Computed values

We ran r2SCAN+rVV10 on Rb4PaU3S8 (R-3m) and found that its 4p orbital population per Rb atom (occupied states) is 6.0, its DOS-weighted average of E − EF over occupied Rb 4p states is -12.59 eV, its 6d orbital population per Pa atom (occupied states) is 2.5, its 5f orbital population per Pa atom (occupied states) is 1.8, its DOS-weighted average of E − EF over occupied Pa 5f states is -1.23 eV and its 6d orbital population per U atom (occupied states) is 2.2.
When BiScO3 (R3m) is calculated with DFT (r2SCAN), the 2p orbital population per O atom (occupied states) is 5.0 and the mean energy of the filled oxygen 2p states measured from the valence band edge is -1.97 eV.
When SrPdGe (P213) is calculated with DFT (r2SCAN), the 4d orbital population per Pd atom (occupied states) is 9.4, the DOS-weighted average of E − EF over occupied Pd 4d states is -3.49 eV, the 4s orbital population per Ge atom (occupied states) is 1.6, the DOS-weighted average of E − EF over occupied Ge 4s states is -8.61 eV, the 4p orbital population per Ge atom (occupied states) is 3.3 and the DOS-weighted average of E − EF over occupied Ge 4p states is -2.47 eV.
We ran DFT (r2SCAN) on Tm5Si2Sb2 (Cmce) and found that its 5p orbital population per Sb atom (occupied states) is 3.8 and its DOS-weighted average of E − EF over occupied Sb 5p states is -3.04 eV.